First-principles data

Q: What does PBEsol give for MnFePt2Ni2 (P1)?
A: The lattice constant a is 2.661 Å, the lattice constant b is 4.413 Å and the lattice constant c is 6.344 Å.